Computed values

* ordered Hf0.75Zr0.25N [P6_3/mmc, no. 194]: linear response in r²SCAN total EPC strength 0.622
* KSc3Se4 [R-3m, no. 166], spin-orbit: if heavy: linear response in r²SCAN total EPC strength 0.72
* LaRu2As2 [I4/mmm, no. 139]: linear response in r²SCAN total EPC strength 1.42
* L12 MgAg3: linear response in r²SCAN total EPC strength 0.20
* Al4Ge2SiBS4 [P3m1, no. 156], spin-orbit: if heavy: linear response in r²SCAN total EPC strength 0.24